First-principles data

## YZrCo4 (space group F-43m)
PBEsol results
logarithmic average phonon frequency ω_log: 18.8 meV
λ × mean-squared phonon energy: 145 meV²